Computed values

We ran r2SCANh on ordered K0.875Na0.125NbO2F2 [P1] and found that its formation energy is -3.1 eV per atom.
We ran r2SCAN on InTcHf2 [P4/mmm] and found that its formation energy is -0.5 eV per atom.
When Ag3Ni [P4/nmm] is calculated with PET-OMat-S (machine-learned potential), the formation energy is 0.1 eV per atom.
When Cs4SrCaMg2Bi4 [I-42m] is calculated with HSE06, the formation energy is -0.7 eV per atom.
When Al2YLa [P4/mmm] is calculated with vdW-DF-cx (remark: doubtful: it includes the strain energy of another functional's geometry), the formation energy is -0.4 eV per atom.
We ran r2SCAN on Sc8ON7 [Fm-3m] and found that its formation energy is -2.4 eV per atom.
We ran r2SCAN+rVV10 on ZnLiCsPo2 [I-4m2] and found that its formation energy is -0.9 eV per atom.
When NaSb3Te2 [P-3m1] is calculated with r2SCAN, the formation energy is -0.3 eV per atom.
We ran RPA@r2SCAN on Ni2CuSn [P4/mmm] and found that its formation energy is -0.2 eV per atom.
When Al3PdIr2Zr2Hf [Amm2] is calculated with r2SCAN, the formation energy is -1.0 eV per atom.
We ran MACE-MPA-0 (machine-learned potential) on CdZn2BeSeTe3 [Pm] and found that its formation energy is -0.5 eV per atom.
We ran r2SCAN+D3(BJ)-ATM on Al4CuPt [C2/m] and found that its formation energy is -0.6 eV per atom.
When CsTbS2 [P63/mmc] is calculated with r2SCAN+rVV10, the formation energy is -2.2 eV per atom.
When InAl2Sn [Fm-3m] is calculated with PBEsol, the formation energy is 0.2 eV per atom.
We ran PET-OMAD-S (machine-learned potential) on MgCa4 [I4/m] and found that its formation energy is 0.0 eV per atom.
We ran r2SCAN on MnBe3 [Pmmn] and found that its formation energy is -0.1 eV per atom.